Simulation summary

CaCdSi (space group P4/nmm, No. 129) was studied in LDA, where its volume of the unit cell equals 128.9 Å³ and its number of formula units Z equals 2. AuBiO3 (space group Pnma, No. 62) was studied in HSE06+D3, where its volume of the unit cell equals 284.8 Å³, its number of atoms in the cell equals 20 and its volume per atom equals 14.24 Å³. GaIn2N4Sc (space group I-4m2, No. 119) was studied in PET-OMat-S (machine-learned potential), where its volume of the unit cell (16 atoms) equals 191.5 Å³ and its volume per atom equals 11.97 Å³. Within r2SCAN+U+rVV10, Na5VCl8 (space group Cmmm) is found to have a volume of the unit cell of 666.7 Å³, a number of formula units Z of 2 and a volume per atom of 23.81 Å³. Within r2SCAN, Fe3La4Si4Zn (space group P-42m, No. 111) is found to have a volume of the unit cell of 251.6 Å³ and a number of atoms in the cell of 12. Within PBE, HgPbS2 (space group R-3m, No. 166) is found to have a volume of the unit cell (hexagonal axes, Z = 3) of 290.1 Å³. Within PET-MAD-S 1.6 (machine-learned potential), MoN2W (space group C2/m, No. 12) is found to have a volume of the unit cell of 239.8 Å³, a number of formula units Z of 6 and a volume per atom of 9.993 Å³. CsRh2Cd4 (space group P4/mmm) was studied in r2SCAN, where its volume of the unit cell (Z = 1) equals 193.5 Å³ and its volume per atom equals 27.64 Å³. InGa3Sb3As (space group P3m1) was studied in PBEsol, where its volume of the unit cell equals 228.5 Å³ and its number of formula units Z equals 1. ReNi7 (space group Fm-3m) was studied in PBEsol, where its volume of the unit cell (32 atoms) equals 348.8 Å³. Si2TiZr (space group Cmmm, No. 65) was studied in r2SCAN, where its volume of the unit cell equals 130.1 Å³ and its number of formula units Z equals 2. Within r2SCAN+rVV10, FeSSe (space group P213, No. 198) is found to have a volume of the unit cell of 172.7 Å³ and a number of formula units Z of 4.